First-principles data

| compound | symmetry | system | functional | remark | result |
|---|---|---|---|---|---|
| Al3BC3 | #185 | native carbon interstitial | r2SCAN with HSE06 band edges | - | 0–0 transition energy for electron capture starting from charge state -1 1.49 eV; lattice reorganization energy λ (e⁻ capture, initial q = -1) 0.48 eV; mean phonon energy ħω for electron capture at q = -1 92 meV; lower bound on the Huang–Rhys factor S for electron capture in charge state -1 5.2; classical barrier for nonradiative electron capture in the -1 charge state 0.53 eV; peak photon energy emitted if electron capture by the -1 charge state is radiative 1.01 eV |
| C-type Dy2O3 | - | zinc in an interstitial position | r2SCAN with HSE06 band edges | - | zero-phonon line for hole capture in charge state 0 3.90 eV; Franck–Condon relaxation energy on hole trapping by the 0 charge state 1.27 eV; luminescence peak if a centre of charge 0 captures a hole radiatively 2.63 eV; emission linewidth at 300 K for hole capture by the 0 charge state 0.69 eV |
| h-BN | - | phosphorus in an interstitial position | HSE06 hybrid DFT | - | zero-phonon line for hole capture in charge state -1 2.79 eV; Franck–Condon relaxation energy on hole trapping by the -1 charge state 0.70 eV; average phonon energy for hole capture in charge state -1 100 meV; lower limit on the Huang–Rhys factor for hole capture by a center of charge -1 6.9; classical barrier for nonradiative hole capture in charge state -1 1.58 eV; luminescence peak if a centre of charge -1 captures a hole radiatively 2.10 eV |
| tetragonal PbTiO3 | #99 | ruthenium in an interstitial position | r2SCAN with HSE06 band edges | further charges may be stable | zero-phonon line for hole capture in charge state 0 1.56 eV; Franck–Condon relaxation energy on hole trapping by the 0 charge state 0.43 eV; average phonon energy for hole capture in charge state 0 49 meV; lower limit on the Huang–Rhys factor for hole capture by a center of charge 0 8.7; classical barrier for nonradiative hole capture in charge state 0 0.74 eV; luminescence peak if a centre of charge 0 captures a hole radiatively 1.13 eV |
| MgAl2TiO6 | #146 | gadolinium substitutional on magnesium | r2SCAN with HSE06 band edges | further charges may be stable | zero-phonon line for hole capture in charge state 0 4.07 eV; Franck–Condon relaxation energy on hole trapping by the 0 charge state 0.96 eV; average phonon energy for hole capture in charge state 0 80 meV; lower limit on the Huang–Rhys factor for hole capture by a center of charge 0 12.0; classical barrier for nonradiative hole capture in charge state 0 2.53 eV; luminescence peak if a centre of charge 0 captures a hole radiatively 3.11 eV |
| Cs2LiScCl6 | #166 | barium substitutional on cesium, on the 6c site with fractional coordinates (0, 0, 0.13) | r2SCAN+rVV10 with HSE06 band edges | further charges may be stable | zero-phonon line for hole capture in charge state 0 4.24 eV; Franck–Condon relaxation energy on hole trapping by the 0 charge state 0.82 eV; average phonon energy for hole capture in charge state 0 35 meV; lower limit on the Huang–Rhys factor for hole capture by a center of charge 0 23.6; classical barrier for nonradiative hole capture in charge state 0 3.54 eV; luminescence peak if a centre of charge 0 captures a hole radiatively 3.41 eV |
| triclinic SmBO3 | - | native oxygen interstitial | r2SCAN with HSE06 band edges | further charges may be stable | 0–0 transition energy for electron capture starting from charge state -1 4.58 eV; lattice reorganization energy λ (e⁻ capture, initial q = -1) 1.83 eV; mean phonon energy ħω for electron capture at q = -1 76 meV; lower bound on the Huang–Rhys factor S for electron capture in charge state -1 24.1; classical barrier for nonradiative electron capture in the -1 charge state 1.04 eV; peak photon energy emitted if electron capture by the -1 charge state is radiative 2.75 eV |
| 2H-MoS2 | - | ruthenium substitutional on molybdenum | r2SCAN+rVV10 with HSE06 band edges | - | 0–0 transition energy for electron capture starting from charge state +1 0.93 eV; lattice reorganization energy λ (e⁻ capture, initial q = +1) 0.15 eV; mean phonon energy ħω for electron capture at q = +1 24 meV; lower bound on the Huang–Rhys factor S for electron capture in charge state +1 6.1; classical barrier for nonradiative electron capture in the +1 charge state 1.05 eV; peak photon energy emitted if electron capture by the +1 charge state is radiative 0.78 eV |
| 1T-HfS2 | #164 | tungsten substitutional on hafnium | HSE06 hybrid DFT | - | zero-phonon line for hole capture in charge state -1 1.11 eV; Franck–Condon relaxation energy on hole trapping by the -1 charge state 0.40 eV; average phonon energy for hole capture in charge state -1 33 meV; lower limit on the Huang–Rhys factor for hole capture by a center of charge -1 12.2; classical barrier for nonradiative hole capture in charge state -1 0.31 eV; luminescence peak if a centre of charge -1 captures a hole radiatively 0.71 eV |
| anhydrite (CaSO4) | #63 | nitrogen substitutional on oxygen, Wyckoff position 8g (0.17, 0.51, 0.25) | r2SCAN with HSE06 band edges | further charges may be stable | 0–0 transition energy for electron capture starting from charge state 0 5.02 eV; lattice reorganization energy λ (e⁻ capture, initial q = 0) 1.52 eV; mean phonon energy ħω for electron capture at q = 0 91 meV; lower bound on the Huang–Rhys factor S for electron capture in charge state 0 16.7; classical barrier for nonradiative electron capture in the 0 charge state 2.00 eV; peak photon energy emitted if electron capture by the 0 charge state is radiative 3.49 eV |
| mullite-type Bi2Al4O9 | - | silicon substitutional on aluminum, Wyckoff position 4h (0.15, 0.66, 0.5) | r2SCAN with HSE06 band edges | further charges may be stable | zero-phonon line for hole capture in charge state 0 3.48 eV; Franck–Condon relaxation energy on hole trapping by the 0 charge state 1.04 eV; average phonon energy for hole capture in charge state 0 45 meV; lower limit on the Huang–Rhys factor for hole capture by a center of charge 0 23.3; classical barrier for nonradiative hole capture in charge state 0 1.42 eV; luminescence peak if a centre of charge 0 captures a hole radiatively 2.44 eV |
| Re6Se7I4 | R3c | O on I's site, site 6a at 0 0 0.14 | r2SCAN+rVV10 with HSE06 band edges | - | 0–0 transition energy for electron capture starting from charge state 0 1.91 eV; lattice reorganization energy λ (e⁻ capture, initial q = 0) 0.07 eV; peak photon energy emitted if electron capture by the 0 charge state is radiative 1.84 eV; emission bandwidth at 300 K for electron capture by a center of charge 0 0.14 eV |
| Sr3WO6 | #148 | chlorine substitutional on oxygen, on the 18f position with (x, y, z) = (0.03, 0.18, 0.41) | r2SCAN with HSE06 band edges | further charges may be stable | zero-phonon line for hole capture in charge state 0 3.63 eV; Franck–Condon relaxation energy on hole trapping by the 0 charge state 1.05 eV; average phonon energy for hole capture in charge state 0 73 meV; lower limit on the Huang–Rhys factor for hole capture by a center of charge 0 14.3; classical barrier for nonradiative hole capture in charge state 0 1.60 eV; luminescence peak if a centre of charge 0 captures a hole radiatively 2.58 eV |
| chalcopyrite AgAlSe2 | #122 | silicon substitutional on aluminum | r2SCAN with HSE06 band edges | - | zero-phonon line for hole capture in charge state -1 1.96 eV; Franck–Condon relaxation energy on hole trapping by the -1 charge state 0.77 eV; luminescence peak if a centre of charge -1 captures a hole radiatively 1.19 eV; emission linewidth at 300 K for hole capture by the -1 charge state 0.48 eV |
| Nb2OF8 | #13 | missing fluorine atom, Wyckoff position 4g (0.46, 0.1, 0.08) | r2SCAN+rVV10 with HSE06 band edges | - | zero-phonon line for hole capture in charge state 0 4.74 eV; Franck–Condon relaxation energy on hole trapping by the 0 charge state 0.75 eV; average phonon energy for hole capture in charge state 0 64 meV; lower limit on the Huang–Rhys factor for hole capture by a center of charge 0 11.8; classical barrier for nonradiative hole capture in charge state 0 5.30 eV; luminescence peak if a centre of charge 0 captures a hole radiatively 3.99 eV |
| BiMgVO5 | #14 | aluminum substitutional on magnesium | r2SCAN with HSE06 band edges | further charges may be stable | zero-phonon line for hole capture in charge state 0 3.26 eV; Franck–Condon relaxation energy on hole trapping by the 0 charge state 0.98 eV; average phonon energy for hole capture in charge state 0 79 meV; lower limit on the Huang–Rhys factor for hole capture by a center of charge 0 12.4; classical barrier for nonradiative hole capture in charge state 0 1.33 eV; luminescence peak if a centre of charge 0 captures a hole radiatively 2.28 eV |
| K2Ge(IO3)6 | #148 | arsenic substitutional on germanium | r2SCAN with HSE06 band edges | - | zero-phonon line for hole capture in charge state -1 2.61 eV; Franck–Condon relaxation energy on hole trapping by the -1 charge state 1.04 eV; average phonon energy for hole capture in charge state -1 65 meV; lower limit on the Huang–Rhys factor for hole capture by a center of charge -1 15.9; classical barrier for nonradiative hole capture in charge state -1 0.59 eV; luminescence peak if a centre of charge -1 captures a hole radiatively 1.57 eV |
| rhombohedral BiI3 | - | lithium in an interstitial position | r2SCAN+rVV10 with HSE06 band edges | further charges may be stable | zero-phonon line for hole capture in charge state 0 2.46 eV; Franck–Condon relaxation energy on hole trapping by the 0 charge state 0.70 eV; average phonon energy for hole capture in charge state 0 10 meV; lower limit on the Huang–Rhys factor for hole capture by a center of charge 0 72.3; classical barrier for nonradiative hole capture in charge state 0 1.12 eV; luminescence peak if a centre of charge 0 captures a hole radiatively 1.77 eV |
| Na4CdU3N8 | #166 | magnesium substitutional on sodium, Wyck. 3a, frac. coords. 0 0 0 | r2SCAN with HSE06 band edges | further charges may be stable | zero-phonon line for hole capture in charge state 0 1.92 eV; Franck–Condon relaxation energy on hole trapping by the 0 charge state 0.39 eV; average phonon energy for hole capture in charge state 0 73 meV; lower limit on the Huang–Rhys factor for hole capture by a center of charge 0 5.4; classical barrier for nonradiative hole capture in charge state 0 1.49 eV; luminescence peak if a centre of charge 0 captures a hole radiatively 1.53 eV |
| CaHfTi2O7 | #2 | hafnium antisite on the calcium site, 2i site at (0.25, 0.5, 0.5) | r2SCAN with HSE06 band edges | further charges may be stable | zero-phonon line for hole capture in charge state +1 3.77 eV; Franck–Condon relaxation energy on hole trapping by the +1 charge state 0.91 eV; average phonon energy for hole capture in charge state +1 73 meV; lower limit on the Huang–Rhys factor for hole capture by a center of charge +1 12.4; classical barrier for nonradiative hole capture in charge state +1 2.23 eV; luminescence peak if a centre of charge +1 captures a hole radiatively 2.85 eV |
| ZnInGaO4 | #160 | sodium substitutional on indium | HSE06 hybrid DFT | further charges may be stable | 0–0 transition energy for electron capture starting from charge state -1 2.12 eV; lattice reorganization energy λ (e⁻ capture, initial q = -1) 1.08 eV; mean phonon energy ħω for electron capture at q = -1 44 meV; lower bound on the Huang–Rhys factor S for electron capture in charge state -1 24.3; classical barrier for nonradiative electron capture in the -1 charge state 0.25 eV; peak photon energy emitted if electron capture by the -1 charge state is radiative 1.04 eV |
| Zn2TaN3 | #36 | native nitrogen interstitial | r2SCAN with HSE06 band edges | - | 0–0 transition energy for electron capture starting from charge state +1 2.11 eV; lattice reorganization energy λ (e⁻ capture, initial q = +1) 0.58 eV; mean phonon energy ħω for electron capture at q = +1 110 meV; classical barrier for nonradiative electron capture in the +1 charge state 1.01 eV; peak photon energy emitted if electron capture by the +1 charge state is radiative 1.53 eV; emission bandwidth at 300 K for electron capture by a center of charge +1 0.60 eV |
| BaY2O4 | #62 | missing oxygen atom, on the 4c site with fractional coordinates (0.07, 0.25, 0.57) | DD-RSH-CAM | further charges may be stable | zero-phonon line for hole capture in charge state +1 3.96 eV; Franck–Condon relaxation energy on hole trapping by the +1 charge state 0.96 eV; average phonon energy for hole capture in charge state +1 49 meV; lower limit on the Huang–Rhys factor for hole capture by a center of charge +1 19.7; classical barrier for nonradiative hole capture in charge state +1 2.34 eV; luminescence peak if a centre of charge +1 captures a hole radiatively 3.00 eV |
| 2H-MoSe2 | - | missing selenium atom | r2SCAN+rVV10 with HSE06 band edges | The perfect crystal gains by a distortion that a defect or a carrier set off in another calculation, so it is probably unstable at 0 K, and these numbers are for the undistorted form | zero-phonon line for hole capture in charge state -1 0.99 eV; Franck–Condon relaxation energy on hole trapping by the -1 charge state 0.08 eV; luminescence peak if a centre of charge -1 captures a hole radiatively 0.91 eV; emission linewidth at 300 K for hole capture by the -1 charge state 0.15 eV |
| corundum-type Ga2O3 | - | native oxygen interstitial | HSE06 hybrid DFT | - | 0–0 transition energy for electron capture starting from charge state +1 3.29 eV; lattice reorganization energy λ (e⁻ capture, initial q = +1) 1.55 eV; mean phonon energy ħω for electron capture at q = +1 91 meV; lower bound on the Huang–Rhys factor S for electron capture in charge state +1 17.0; classical barrier for nonradiative electron capture in the +1 charge state 0.48 eV; peak photon energy emitted if electron capture by the +1 charge state is radiative 1.74 eV |
| alpha-Si3N4 | #159 | boron substitutional on nitrogen, Wyck. 2a, frac. coords. 0 0 0.29 | HSE06 hybrid DFT | - | zero-phonon line for hole capture in charge state -1 4.03 eV; Franck–Condon relaxation energy on hole trapping by the -1 charge state 1.36 eV; average phonon energy for hole capture in charge state -1 67 meV; lower limit on the Huang–Rhys factor for hole capture by a center of charge -1 20.4; classical barrier for nonradiative hole capture in charge state -1 1.30 eV; luminescence peak if a centre of charge -1 captures a hole radiatively 2.67 eV |
| chalcopyrite CdGeAs2 | #122 | oxygen substitutional on arsenic | r2SCAN+rVV10 with HSE06 band edges | - | zero-phonon line for hole capture in charge state 0 0.26 eV; Franck–Condon relaxation energy on hole trapping by the 0 charge state 0.36 eV; average phonon energy for hole capture in charge state 0 12 meV; classical barrier for nonradiative hole capture in charge state 0 0.01 eV |
| Ga4Sb3As | #121 | missing arsenic atom | r2SCAN+rVV10 with HSE06 band edges | - | zero-phonon line for hole capture in charge state 0 0.53 eV; Franck–Condon relaxation energy on hole trapping by the 0 charge state 0.17 eV; average phonon energy for hole capture in charge state 0 13 meV; lower limit on the Huang–Rhys factor for hole capture by a center of charge 0 13.2; classical barrier for nonradiative hole capture in charge state 0 0.19 eV; luminescence peak if a centre of charge 0 captures a hole radiatively 0.36 eV |
| Hf2N2S | #71 | phosphorus substitutional on sulfur | r2SCAN with HSE06 band edges | - | 0–0 transition energy for electron capture starting from charge state 0 2.41 eV; lattice reorganization energy λ (e⁻ capture, initial q = 0) 0.47 eV; mean phonon energy ħω for electron capture at q = 0 39 meV; lower bound on the Huang–Rhys factor S for electron capture in charge state 0 12.0; classical barrier for nonradiative electron capture in the 0 charge state 2.01 eV; peak photon energy emitted if electron capture by the 0 charge state is radiative 1.94 eV |
| GaVO4 | #63 | native oxygen interstitial | r2SCAN with HSE06 band edges | further charges may be stable | zero-phonon line for hole capture in charge state -2 2.87 eV; Franck–Condon relaxation energy on hole trapping by the -2 charge state 0.96 eV; average phonon energy for hole capture in charge state -2 66 meV; lower limit on the Huang–Rhys factor for hole capture by a center of charge -2 14.5; classical barrier for nonradiative hole capture in charge state -2 0.96 eV; luminescence peak if a centre of charge -2 captures a hole radiatively 1.91 eV |
| La2Ag2O2TeSe | #99 | fluorine substitutional on tellurium | r2SCAN with HSE06 band edges | further charges may be stable | 0–0 transition energy for electron capture starting from charge state +1 1.20 eV; lattice reorganization energy λ (e⁻ capture, initial q = +1) 0.52 eV; mean phonon energy ħω for electron capture at q = +1 15 meV; lower bound on the Huang–Rhys factor S for electron capture in charge state +1 33.7; classical barrier for nonradiative electron capture in the +1 charge state 0.23 eV; peak photon energy emitted if electron capture by the +1 charge state is radiative 0.68 eV |
| CaBi2Ta2O9 | Cmc21 | Bi on Ta's site | r2SCAN with HSE06 band edges | - | 0–0 transition energy for electron capture starting from charge state -1 2.17 eV; lattice reorganization energy λ (e⁻ capture, initial q = -1) 0.87 eV; mean phonon energy ħω for electron capture at q = -1 76 meV; lower bound on the Huang–Rhys factor S for electron capture in charge state -1 11.5; classical barrier for nonradiative electron capture in the -1 charge state 0.48 eV; peak photon energy emitted if electron capture by the -1 charge state is radiative 1.29 eV |